First-principles data

Formula, Symmetry, Theory, Result
In2GaSbAs4, I-42m, HISS+SOC, calculated electronic band gap 0.00 eV
FeCuGe, P4/nmm, r2SCAN, reflectivity (450 nm) 54 %; reflectivity (550 nm) 50 %; reflectivity (633 nm) 51 %; reflectivity (650 nm) 51 %